Cl₇Nb₃O₅Rb₂ (space group C2/c) by r2SCAN shifted to the HSE06 gap => refractive index at 589 nm (along c) 1.98, refractive index at 589 nm (along b) 2.00, refractive index at 589 nm (perpendicular to the bc plane) 2.07
Na2BaMg(PO4)2 (space group P-3m1) by r2SCAN shifted to the HSE06 gap => refractive index at 589 nm (across c) 1.64, refractive index at 589 nm (along c) 1.66
O₈Sn₃Sr₂ (space group P6₃mc) by r2SCAN shifted to the HSE06 gap => refractive index at 589 nm (across c) 1.86, refractive index at 589 nm (along c) 1.79
CdLiO₂Rb (space group C2/m) by r2SCAN shifted to the HSE06 gap => refractive index at 589 nm (at 15° from c) 1.85, refractive index at 589 nm (along b) 1.97, refractive index at 589 nm (at 26° from a) 1.98
Cr₂Fe₃O₂₄P₆Ti (space group P1) by r2SCAN+U shifted to the HSE06 gap => refractive index at 589 nm (at 52° from a) 1.75, refractive index at 589 nm (at 49° from b) 1.86, refractive index at 589 nm (at 24° from c) 1.96
Ba₂Bi₂O₂S₃ (space group C2/m) by r2SCAN shifted to the HSE06 gap + SOC => refractive index at 589 nm (along c) 2.39, refractive index at 589 nm (perpendicular to the bc plane) 3.58, refractive index at 589 nm (along b) 3.87
Ba₄F₆O (space group P4₂/nmc) by r2SCAN shifted to the HSE06 gap => refractive index at 589 nm (across c) 1.58, refractive index at 589 nm (along c) 1.57
CdCoNa₂O₄ (space group I-4) by r2SCAN+U shifted to the HSE06 gap => refractive index at 589 nm (across c) 2.48, refractive index at 589 nm (along c) 2.02
Ga₁₀O₂₀PtSr₃ (space group C2/m) by r2SCAN shifted to the HSE06 gap => refractive index at 589 nm (nearly perpendicular to the bc plane) 1.83, refractive index at 589 nm (along b) 1.86, refractive index at 589 nm (at 3° from c) 1.89
BBiO₄Sr (space group P2₁/c) by r2SCAN shifted to the HSE06 gap + SOC => refractive index at 589 nm (along b) 1.99, refractive index at 589 nm (perpendicular to the bc plane) 2.01, refractive index at 589 nm (along c) 2.09
FeGa2GeO6 (space group C2/c) by r2SCAN+U shifted to the HSE06 gap => refractive index at 589 nm (at 4° from a) 1.96, refractive index at 589 nm (along b) 1.98, refractive index at 589 nm (nearly perpendicular to the ab plane) 2.01
BiNSr₂Zn (space group P2₁/m) by r2SCAN shifted to the HSE06 gap + SOC => refractive index at 589 nm (along c) 3.62, refractive index at 589 nm (along b) 4.12, refractive index at 589 nm (perpendicular to the bc plane) 4.09